First-principles data

Task: estimate the r²SCAN+rVV10 result for Cs5NbS4F2 (Amm2).
Answer: average partial charge on cesium by Bader partitioning 0.85 e, average partial charge on niobium by Bader partitioning 1.95 e, average partial charge on sulfur by Bader partitioning -1.10 e and average partial charge on fluorine by Bader partitioning -0.89 e

Q: What does r2SCAN give for TaFeIrAl (No. 216)?
A: The average partial charge on tantalum by Bader partitioning is 1.34 e, the average partial charge on iron by Bader partitioning is -0.44 e, the average partial charge on iridium by Bader partitioning is -2.79 e and the average partial charge on aluminum by Bader partitioning is 1.90 e.

Task: estimate the r2SCAN result for GdMnSi (No. 129).
Answer: average partial charge on gadolinium by Bader partitioning 1.28 e, average partial charge on manganese by Bader partitioning 0.33 e and average partial charge on silicon by Bader partitioning -1.61 e

Q: What does r²SCAN+rVV10 give for RbTlAu2S2 (Amm2)?
A: The average partial charge on rubidium by Bader partitioning is 0.81 e, the average partial charge on thallium by Bader partitioning is 0.60 e, the average partial charge on gold by Bader partitioning is -0.01 e and the average partial charge on sulfur by Bader partitioning is -0.69 e.